tetragonal ZrHfGe₂Sb₂ (P4mm), fixed ZrNbGe₂Sb₂ cell by hybrid DFT (HSE06) -> density of states N(E) averaged over approximately EF ± 0.2 eV 0.271 states/eV per atom
Ta6NiAs2 (P-62m) by SevenNet-l3i5 (machine-learned potential) -> Hill shear modulus 45.24 GPa, isotropic Young's modulus in the Voigt–Reuss–Hill (VRH) scheme 126.1 GPa, C11 255.1 GPa, C12 179.5 GPa, C13 165.9 GPa, C33 254.4 GPa
cubic Ba₂LaTaO₆ (Fm-3m) by hybrid DFT (HSE06) -> frequency of the lowest Γ-point optical mode (negative values denote imaginary frequencies) -142.1 cm⁻¹
VP2O7 (Fdd2) by r2SCAN+U -> elastic modulus c44 27.3 GPa, elastic modulus c55 40.0 GPa, elastic modulus c66 46.3 GPa
tetragonal Y₄Bi₃Te (I4/mmm) by r2SCAN, from the optical spectrum -> Drude plasma frequency 3.34 eV
La2ScTiO6 (P21/c) by r2SCAN+U -> one-dimensional r.m.s. amplitude of vibration of lanthanum atoms at 298 K 0.077 Å, one-dimensional r.m.s. amplitude of vibration of scandium atoms at 298 K 0.064 Å, one-dimensional r.m.s. amplitude of vibration of titanium atoms at 298 K 0.062 Å, one-dimensional r.m.s. amplitude of vibration of oxygen atoms at 298 K 0.087 Å
Sc4SeS3 (Cmmm), (201) surface, ending in Sc over Sc2SeS3 by DFT (r2SCAN) -> outward shift δz of outer Sc atoms with respect to mid-slab -0.24 Å
anti-CdCl2-type Cs₂O, holes in the valence band by HSE06 with spin–orbit coupling -> S (600 K, doping 1e+18 cm⁻³) 808 μV K⁻¹, S (600 K, doping 1e+19 cm⁻³) 609 μV K⁻¹, S (600 K, doping 1e+20 cm⁻³) 412 μV K⁻¹, S (600 K, doping 1e+21 cm⁻³) 222 μV K⁻¹